First-principles data

r2SCAN+rVV10 gives Ge₄Li₄Se₃Te₃ (Cm, #8) a conventional cell volume of 633.4 Å³ and a number of formula units Z of 2.
HSE06 gives Bi₂O₆Te (P2₁2₁2₁, #19) a conventional cell volume (36 atoms) of 535.7 Å³.
r2SCAN predicts that Al₄Co₂CuRu (R3̄m, #166) has a conventional cell volume (hexagonal axes, Z = 3) of 293.0 Å³.
r2SCAN predicts that Mo₆Ta₅Zr (Immm, #71) has a conventional cell volume (24 atoms) of 405.6 Å³ and a volume per atom of 16.90 Å³.
PBEsol gives GaGeNb₂Sb₂ (P4̄m2, #115) a conventional cell volume (Z = 1) of 112.0 Å³ and a volume per atom of 18.67 Å³.
SevenNet-l3i5 (machine-learned potential) gives In₄NP₃ (R3m, #160) a conventional cell volume (hexagonal axes, Z = 3) of 560.8 Å³.
PBE gives AsMnSbTi (P3m1, #156) a conventional cell volume of 75.42 Å³ and a number of formula units Z of 1.
r2SCAN gives BF₄Li (P3₁21, #152) a conventional cell volume (18 atoms) of 218.9 Å³.
AM05 predicts that AlCo₂Ta (P4/mmm, #123) has a conventional cell volume (4 atoms) of 49.75 Å³ and a volume per atom of 12.44 Å³.
r2SCAN gives MnPt (R3̄m, #166) (remark: not the ground state; doubtful) a conventional cell volume (hexagonal axes, 12 atoms) of 157.0 Å³.
r2SCAN predicts that MgSn2Te3 (P-3m1) has a conventional cell volume (Z = 1) of 183.1 Å³.
r2SCAN+rVV10 predicts that Cl₆LaLiPb (P3, #143) has a conventional cell volume (Z = 1) of 210.3 Å³.
r2SCAN predicts that Co₂Fe₃NiSi₂ (P4̄m2, #115) has a conventional cell volume of 88.40 Å³ and a number of formula units Z of 1.
r2SCAN gives ordered AuIn₀.₅Al₁.₅ (P4̄m2, #115) a conventional cell volume of 116.5 Å³ and a number of atoms in the cell of 6.
r2SCAN+rVV10 gives LuNaO₂ (R3̄m, #166) a conventional cell volume (hexagonal axes, Z = 3) of 154.6 Å³.
r2SCAN predicts that Au₂BaO₂ (I4₁/amd, #141) has a conventional cell volume (20 atoms) of 382.8 Å³ and a volume per atom of 19.14 Å³.
r2SCAN+rVV10 predicts that O₁₂Pb₅Sr₂ (C2/m, #12) has a conventional cell volume (38 atoms) of 634.2 Å³ and a volume per atom of 16.69 Å³.
r2SCAN gives AlAu₄Y₂ (R3̄m, #166) a conventional cell volume (hexagonal axes, 21 atoms) of 445.0 Å³.
EAM (force field) gives fcc Cu a conventional cell volume of 48.17 Å³ and a number of atoms in the cell of 4.
PBEsol predicts that LiN₂Ta (I4̄2d, #122) has a conventional cell volume (Z = 4) of 207.8 Å³.
PBEsol predicts that wurtzite AlSb has a conventional cell volume (Z = 2) of 117.3 Å³.
rev-vdW-DF2 predicts that 2H-Se₂W has a conventional cell volume of 123.7 Å³ and a number of atoms in the cell of 6.
r2SCAN+D3(BJ) gives ClF₃H₂K₆ (Cm, #8) a conventional cell volume (24 atoms) of 512.9 Å³.
r2SCAN+rVV10 predicts that Bi2MnSnS6 (Pc) has a conventional cell volume of 446.0 Å³ and a number of formula units Z of 2.